DFT results

cubic Co (Fm-3m); r²SCAN, quasi-harmonic to first order; direction-averaged linear expansion coefficient αL(300 K) computed with the r2SCAN functional: 8.5 ppm/K; r2SCAN average linear TEC in the range 300–1000 K: 9.0 ppm/K; r2SCAN Grüneisen parameter γ at 300 K: 1.47; isochoric temperature derivative of pressure at 300 K from r2SCAN: 5.24 MPa/K; vs expt.: linear thermal expansion coefficient = 12.3 10⁻⁶/K (cubic, 298 K); Co (P63/mmc): Grüneisen parameter = 1.93